formula & space group & theory & result \\
\hline
rhombohedral PbCdSe$_2$ & #166 & r²SCAN+rVV10 & unit cell volume (hexagonal axes) 307.8 Å³; number of formula units Z 3 \\
hexagonal Ag$_4$ZnAl$_3$ & #187 & DFT-r2SCAN & unit cell volume (Z = 1) 129.7 Å³ \\
orthorhombic Fe$_5$CoB$_2$ & #59 & DFT-r2SCAN & unit cell volume 157.8 Å³; number of formula units Z 2; volume per atom 9.860 Å³ \\
monoclinic Zr$_2$SeS & #11 & DFT-PBEsol & unit cell volume (8 atoms) 147.9 Å³ \\
tetragonal TiV$_3$ & #129 & DFT-PBEsol & unit cell volume (8 atoms) 110.9 Å³ \\
orthorhombic Y$_2$CrO$_5$ & #62 & r²SCAN+U & unit cell volume 419.2 Å³; number of atoms in the cell 32 \\
rhombohedral BaRh$_{12}$B$_6$ & #166 & DFT-r2SCAN & unit cell volume (hexagonal axes) 730.7 Å³; number of atoms in the cell 57 \\
trigonal Ba$_2$RuCoO$_6$ & #156 & PBE+U & unit cell volume 406.8 Å³; number of formula units Z 3; volume per atom 13.56 Å³ \\
alpha-tungsten hexachloride & - & r²SCAN+D3 & unit cell volume (hexagonal axes) 537.8 Å³; number of formula units Z 3; volume per atom 25.61 Å³ \\
monoclinic Cs$_2$KCrBr$_6$ & #14 & DFT-PBE & unit cell volume 746.0 Å³; number of atoms in the cell 20 \\
wulfenite (lead molybdate) & - & r²SCAN+rVV10 & unit cell volume (24 atoms) 352.5 Å³ \\
triclinic Sn$_2$H$_7$N$_3$O$_2$ & #2 & SevenNet-l3i5+D3(BJ) (machine-learned potential) & unit cell volume (Z = 2) 311.5 Å³ \\
tetragonal Pt$_2$CuZn & #139 & DFT-r2SCAN & unit cell volume (Z = 2) 111.1 Å³ \\
full-Heusler Fe$_2$MnSi & - & DFT-r2SCAN & unit cell volume (16 atoms) 172.8 Å³ \\
rhombohedral Gd$_2$Ir$_3$Si & #166 & DFT-r2SCAN & unit cell volume (hexagonal axes, Z = 3) 315.7 Å³ \\
monoclinic K$_2$TeO$_3$ (potassium tellurite) & #9 & DFT-PBEsol & unit cell volume (24 atoms) 468.5 Å³; volume per atom 19.52 Å³ \\